{"formula": "Sr2BiF8", "sg": "Immm", "xc": "r²SCAN", "magnetic moment per atom [μ_B/atom]": 0.00}
{"formula": "Nb4FeGe", "sg": "P4/mcc, #124", "xc": "r²SCAN", "magnetic moment per atom [μ_B/atom]": 0.00}
{"formula": "Zn8In7GeP8S8", "sg": "R3m", "xc": "B3LYP", "remark": "the magnetic order is undecided", "magnetic moment per atom [μ_B/atom]": 0.03}
{"formula": "Pd5Bi2", "sg": "C2/m, #12", "xc": "r²SCAN", "magnetic moment per atom [μ_B/atom]": 0.00}
{"formula": "Zr19TiSnSb12N3", "sg": "P312, #149", "xc": "GGA-PBEsol", "magnetic moment per atom [μ_B/atom]": 0.00}
{"formula": "ScZrFe4", "sg": "F-43m, #216", "xc": "r²SCAN", "magnetic moment per atom [μ_B/atom]": 1.16}
{"formula": "Sr4Te3", "sg": "R-3m, #166", "xc": "r²SCAN", "magnetic moment per atom [μ_B/atom]": 0.00}
{"formula": "LiFeAlH6", "sg": "P63", "xc": "GGA-PBEsol", "magnetic moment per atom [μ_B/atom]": 0.00}
{"formula": "Fe5V(PO4)6", "sg": "R3, #146", "xc": "r2SCAN+U", "magnetic moment per atom [μ_B/atom]": 0.14}
{"formula": "CsSc2PaS4", "sg": "P-6m2, #187", "xc": "r²SCAN", "remark": "the magnetic order is undecided", "magnetic moment per atom [μ_B/atom]": 0.00}
{"formula": "BeAl2C2", "sg": "P-3m1, #164", "xc": "r²SCAN", "magnetic moment per atom [μ_B/atom]": 0.00}
{"formula": "SrFeOsO6", "sg": "P312, #149", "xc": "rMGGAC", "remark": "doubtful", "magnetic moment per atom [μ_B/atom]": 0.00}
{"formula": "Ta3Al2C", "sg": "P4_132, #213", "xc": "r²SCAN", "magnetic moment per atom [μ_B/atom]": 0.00}
{"formula": "Sr2YCu3O6", "case": "thin (101)-oriented layer, about 11 Å thick (on the ordered crystal's own axes), with Au for the outermost Cu", "xc": "r²SCAN", "magnetic moment per atom [μ_B/atom]": 0.07}
{"formula": "Sc4TiCd5", "sg": "P4/mmm, #123", "xc": "r²SCAN", "magnetic moment per atom [μ_B/atom]": 0.16}
{"formula": "strontium nickel niobate", "sg": "P-3c1, #165", "xc": "r²SCAN", "magnetic moment per atom [μ_B/atom]": 0.00}